Calculated properties

Formula; Space group; Case; Theory; Remark; Result
ScB12 on GaN(10-10); -; -; r²SCAN with HSE06 band edges; this method failed its lab check; "electron barrier 0.62 eV; hole barrier 2.53 eV"
PtPd₃Ni₄; I4/mmm; -1.5% equibiaxial strain in (001); PBEsol; -; net magnetic moment 0.52 μB/atom
K₂LiScBr₆; I4/m; +1.5% equibiaxial strain in (001); r2SCAN; -; volume 30.1 Å³/atom
Hf₂ZrN; Cmmm; -; PBEsol; without LO-TO splitting; highest zone-center phonon frequency 633 cm-1